1. tetragonal WRuNi2 (space group #119): HSE06 lowest ω_opt(Γ) (< 0 if imaginary) 133.5 cm⁻¹
2. monoclinic Be2Sn2As3P (space group #5), Vac_P: r2SCAN with HSE06 band edges (0/1+) charge transition level above the VBM 0.44 eV, (0/1+) charge transition level below the CBM 0.92 eV, (1−/0) charge transition level above the VBM 0.82 eV, (1−/0) charge transition level below the CBM 0.55 eV
3. glassy O0.6667Ti0.3333, C_O: HSE06 (remark: this method failed its lab check; a learned potential made the glass; the carrier often lies away from the defect) SD of the (0/-1) level above E_V over sites 0.25 eV, SD of the (-1/-2) level above E_V over sites 0.32 eV
4. monoclinic Rb2Na2OsO6 (space group #12): r²SCAN energy above hull (E_hull) 32 meV atom⁻¹, E_coh 4.13 eV per atom, theoretical density 4.67 g/cc, formation energy with SOC -1.513 eV per atom
5. cubic OsTeSe (space group #198): HSE06 calculated band-gap energy 0.7 eV
6. monoclinic Ba2(CN2)Cl2 (space group #12), temperature: 300 K: r2SCAN+rVV10 c-axis lattice thermal conductivity of a single 100 nm grain 2.1 W/m-K
7. tetragonal ZrPd14Ag (space group #123): r²SCAN ratio of absorption cross-section to particle volume for a small sphere suspended in water at wavelengths of 400 to 700 nm 15 μm²/μm³, ratio of absorption cross-section to particle volume for a small sphere suspended in water at wavelengths of 700 to 1350 nm 3.5 μm²/μm³
8. tetragonal Ba2HfNbN4 (space group #99): r²SCAN average interband ε₂ between 800 and 2500 nm 3.2
9. monoclinic RbThS2F (space group #11): r2SCAN+rVV10 EFG tensor eigenvalue V_zz for Rb 1.50 ×10²¹ V/m², asymmetry parameter of the electric field gradient at Rb 0.71, absolute value of eQV_zz/h at the rubidium nucleus 4.83 MHz, highest pure quadrupole resonance frequency of rubidium 2.61 MHz, EFG tensor eigenvalue V_zz for Th 19.4 ×10²¹ V/m², asymmetry parameter of the electric field gradient at Th 0.34
10. C7H9CuNO7P2 (space group P-1): r2SCAN+rVV10 modulus of elasticity in shear 16.9 GPa, Young's modulus E 43.2 GPa, Poisson's coefficient ν 0.28, theoretical density 2.35 g/cc, incompressibility K 27.1 GPa, universal anisotropy index A^U 2.3
11. Ba2(O2)F6 (space group P-1): r2SCAN and HSE06 optical permittivity ε_opt 3.11, ε_ion 8.66, index of refraction 1.76, birefringence 0.766, sub-gap reflectivity R 0.077, α_e 17.0 Å³ per formula unit
12. hexagonal ScTe (space group #194), S_Te (site 2 of 2), with 25% sulfur: r²SCAN a 3.978 Å, unit-cell parameter c 13.80 Å, ⟨d⟩ from the doped site to its 6 NNs 2.745 Å, ΔV_atom/V_atom -6.984 %